Calculated properties

- KBrCl₂ [R3̄m]: vdW-DF2 elastic Debye temperature θ_D 122.0 K
- Fe₆SiP₂ [P6̄], (101̄1) surface plane: r2SCAN surface energy σ 1.51 J/m2
- Ca2LuNbO6 [P21/c]: r2SCAN C11 258 GPa, C12 118 GPa, C13 86.5 GPa, C22 297 GPa, C23 86.0 GPa, C33 283 GPa
- intermetallic Ti₈MnAl₂ [Immm]: r2SCAN bulk modulus B_0 111 GPa
- Rb6AuI3Br2 [C2/m]: r2SCAN+rVV10 nearest-neighbour bond length d(Rb–Br) 3.45 Å, nearest-neighbour bond length d(Rb–Au) 3.47 Å, nearest-neighbour bond length d(Rb–I) 3.61 Å
- Lu₅Ge₃O [I4/mcm]: r2SCAN volume per atom 20.9 Å^3/atom
- Ag3AuSeS [I213], Co on Ag's site, site 12b at 0.37 0 0.25: r2SCAN with HSE06 band edges (remark: further charges may be stable) number of unpaired spins in charge state +1 3
- Tl3SrZn2F9 [P-3m1]: r2SCAN modulus of the zinc nuclear quadrupole coupling e²Qq/h 2.63 MHz, position of the highest-frequency peak in the zinc NQR spectrum 0.788 MHz
- C₁₃H₂₂O [P2₁]: r2SCAN+rVV10 electric field gradient V_zz at O -17.6 ×10²¹ V/m², O quadrupolar asymmetry parameter η_Q 0.25, modulus of the oxygen nuclear quadrupole coupling e²Qq/h 10.9 MHz, position of the highest-frequency peak in the oxygen NQR spectrum 3.22 MHz
- RbTa(PO4)2 [C2/m]: r2SCAN linear strain along a (%) per 1% increase in volume 0.30, Δb/b (%) per 1% ΔV/V 0.03, percent change in lattice parameter c per 1% change in volume 0.65
- lanthanum silver nitride (LaAgN) [P4/nmm]: PET-MAD-S 1.6 (machine-learned potential) ΔH_f -0.96 eV atom⁻¹
- rock-salt YBi [Fm-3m], (110) surface, ending in half a plane of YBi over YBi: r2SCAN+rVV10 isotropic part of the surface stress tensor (positive for tension) 0.7 N/m